DFT results

Crystal & Space group & System & Method & Result & measured \\
\hline
Ba3 Nb1 O1 Sb3 & Pnma, #62 & - & r2SCAN+rVV10 & volume 36.1 Å³ per atom & - \\
Ba4 O9 Ta2 & P6_3/m, #176 & - & r2SCAN & density 6.59 g/cm³; cohesive energy 6.54 eV/atom & - \\
N1 Ti1 & - & - & PBEsol & density 5.53 g/cm³; states at Fermi level 0.40 per eV per atom & density 5.39 g/cm³ (cubic, 298 K, from lattice constants) \\
Al1 As2 B1 & R3m, #160 & -2.25% biaxial (0001) strain at constant perpendicular cell length & PBEsol & energy relative to the unstrained cell 12.82 meV/atom; mean in-plane stress, positive in tension -5.223 GPa & - \\